Simulation summary

compound	space group	theory	remark	result
La3TaO7	C2221	HSE06 hybrid DFT	-	volume of the conventional unit cell (44 atoms) 670.2 Å³
Cr3MnIn2	P4mm	r2SCAN meta-GGA	doubtful	cell volume 101.5 Å³; number of formula units Z 1
Ta2ZrTiSi2	C2/m	r2SCAN-L	-	unit cell volume 199.4 Å³; number of formula units Z 2
wurtzite ZnSe	-	Stillinger-Weber (force field)	-	unit cell volume 91.09 Å³; number of formula units Z 2; volume per atom 22.77 Å³